Computed values

| crystal | symmetry | method | result |
|---|---|---|---|
| Ag$_3$O$_2$ | R-3m | AM05 | unit-cell volume (hexagonal axes, Z = 3) 232.7 Å³; volume per atom 15.51 Å³ |
| MgAg$_4$O$_6$ | R-3m | DFT-r2SCAN | unit-cell volume (hexagonal axes) 526.7 Å³; number of atoms in the cell 33; volume per atom 15.96 Å³ |
| In$_2$Ca$_3$O$_6$ | I4/mmm | DFT-PBEsol | unit-cell volume 317.4 Å³; number of formula units Z 2 |
| LaCrP$_2$O$_8$ | P-3 | r²SCAN+U | unit-cell volume 142.9 Å³; number of atoms in the cell 12; volume per atom 11.91 Å³ |
| tetragonal tungsten disilicide | I4/mmm | PET-OMat-S (machine-learned potential) | unit-cell volume (6 atoms) 82.07 Å³ |
| CsTlH$_2$F$_4$ | I422 | DFT-r2SCAN | unit-cell volume (16 atoms) 269.1 Å³; volume per atom 16.82 Å³ |
| SrTa4O11 | P6322 | r²SCAN+rVV10 | unit-cell volume (32 atoms) 416.6 Å³ |
| Zr$_2$GeBiTe$_2$ | P-4m2 | vdW-DF2 | unit-cell volume 165.2 Å³; number of atoms in the cell 6 |
| Mn4SmBaO7 | No. 1 | PBE+U | unit-cell volume (Z = 1) 196.4 Å³ |
| Sr2(C2HO4)2(C2O4)·2H2O | P21/c | r²SCAN+rVV10 | unit-cell volume 598.6 Å³; number of formula units Z 2 |
| LaGeSe$_3$ | R-3 | HSE06+D3 | unit-cell volume (hexagonal axes, 30 atoms) 842.4 Å³ |
| PbHgY | I4/mmm | DFT-r2SCAN | unit-cell volume 320.2 Å³; number of formula units Z 4 |
| CoIn$_2$Na$_3$O$_6$ | C2/m | DFT (LDA) | unit-cell volume (24 atoms) 264.2 Å³; volume per atom 11.01 Å³ |
| GaScN$_2$ | P4/nmm | MS-PBEl | unit-cell volume (8 atoms) 86.19 Å³; volume per atom 10.77 Å³ |
| Al$_2$PaYC$_3$ | Pmn2$_1$ | DFT-r2SCAN | unit-cell volume 201.5 Å³; number of atoms in the cell 14 |
| AlIr$_7$ | Cmmm | DFT-r2SCAN | unit-cell volume (Z = 2) 225.9 Å³ |
| PtTiGeSi | P4mm | DFT (LDA) | unit-cell volume (4 atoms) 59.03 Å³ |
| Zr2CrAg | P4/mmm | N12 | unit-cell volume 73.07 Å³; number of atoms in the cell 4 |
| Cs2Cd3Te4 | Ibam | DFT-PBE | unit-cell volume 1464 Å³; number of formula units Z 4 |
| CrZrWN3 | P3m1 | DFT-PBEsol | unit-cell volume (Z = 1) 59.98 Å³ |
| In$_3$Ga$_2$P$_3$Bi$_2$ | R3m | DFT-r2SCAN | unit-cell volume (hexagonal axes, Z = 3) 849.4 Å³; volume per atom 28.31 Å³ |
| Cd$_2$SnSe$_2$Te | P3m1 | rev-vdW-DF2 | unit-cell volume 156.2 Å³; number of formula units Z 1 |
| RhLi$_2$ | P6$_3$/mmc | DFT-r2SCAN | unit-cell volume 87.24 Å³; number of formula units Z 2 |
| MoNaF$_4$ | P2$_1$/c | r²SCAN+U | unit-cell volume (Z = 4) 336.2 Å³ |
| TiZrHf$_2$S$_8$ | Pm | PET-OMAD-S+D3(BJ) (machine-learned potential) | unit-cell volume 236.6 Å³; number of formula units Z 1 |
| tetragonal gadolinium dicarbide | - | revPBE | unit-cell volume 89.46 Å³; number of formula units Z 2; volume per atom 14.91 Å³ |
| alpha-PtTi | - | MACE-MPA-0 (machine-learned potential) | unit-cell volume 62.54 Å³; number of formula units Z 2; volume per atom 15.64 Å³ |
| ScFeNa$_2$O$_4$ | R-3m | r²SCAN+U | unit-cell volume (hexagonal axes) 267.4 Å³; number of atoms in the cell 24 |
| C15H13BrN2O | P21 | r²SCAN+rVV10 | unit-cell volume (Z = 2) 653.4 Å³ |
| AlGaPSb | Pmc2$_1$ | DFT (LDA) | unit-cell volume 189.3 Å³; number of atoms in the cell 8 |
| SO$_3$I$_2$Cl | P-1 | HSE06+D3 | unit-cell volume (Z = 2) 319.1 Å³ |
| AuZr$_2$P | Amm2 | AM05 | unit-cell volume (8 atoms) 146.3 Å³; volume per atom 18.29 Å³ |